Formula & Space group & Theory & Current spin polarization [%] \\
\hline
SrCa$_{2}$ & P4/nmm, No. 129 & r2SCAN meta-GGA & -9 \\
Rb5Ce2F12 & C2/m & r2SCAN+U & 100 \\
Sr2Eu2SnF10 & I4/mmm & r2SCAN meta-GGA & 24 \\
BaPa$_{2}$F$_{11}$ & Ibam, No. 72 & r2SCAN meta-GGA & 100 \\
Ba$_{2}$Cu$_{3}$RhF$_{12}$ & R-3m, No. 166 & r2SCAN+U & -100 \\
KAmSe$_{4}$ & P4/nbm, No. 125 & r2SCAN+rVV10 & 12 \\
Ba$_{4}$GaSn$_{3}$ & Pmm2, No. 25 & r2SCAN meta-GGA & 2 \\